| Compound | Space group | Functional | Remark | Result | expt. |
|---|---|---|---|---|---|
| film of Nb4N5 on BAs(001) | - | r2SCAN with HSE06 band edges | this method failed its lab check | electron barrier 1.70 eV; hole barrier 0.06 eV | - |
| SrPd | Cmcm | r2SCAN + SOC | The undoped crystal's own electrons and holes change the coefficient by 10 μV/K or more up to 10²¹ per cm³ at 300 K, up to 10²¹ at 600 K and up to 10²¹ at 900 K, and the second set's often at heavier doping and lower temperature too. Those values, of which some even have their sign reversed, hang on the overlap, and on giving electrons and holes the same relaxation time | undoped Seebeck coefficient (a, 300 K) -10 μV/K; undoped Seebeck coefficient (a, 600 K) -23 μV/K; undoped Seebeck coefficient (a, 900 K) -34 μV/K; undoped Seebeck coefficient (b, 300 K) 7 μV/K; undoped Seebeck coefficient (b, 600 K) -2 μV/K; undoped Seebeck coefficient (b, 900 K) -12 μV/K | - |
| MgInGa | F-43m | r²SCAN | - | permittivity at 633 nm (ε1) 19; permittivity at 633 nm (ε2) 31 | - |
| NaCa2PO | P4/mmm | SOGGA | doubtful | mean electronic relative permittivity 7.645; long-wavelength refractive index (mean over directions) 2.765 | - |
| BaCuF4 | Cmc21 | r²SCAN | - | net magnetic moment 0.00 μB/atom | - |
| RuO2 | Pa-3 | optB86b-vdW | - | elastic constant C33 481 GPa; elastic constant C44 166 GPa; elastic constant C66 166 GPa | C44 144 GPa (cubic Pa-3, Brillouin scattering) |
| CrNb11N6 | Cm | r²SCAN | - | volume 13.2 Å³/atom | - |
| OsOF3 | Cmcm | r2SCAN+rVV10 | - | mean Bader charge (Os) 2.64 e; mean Bader charge (O) -0.81 e; mean Bader charge (F) -0.61 e | - |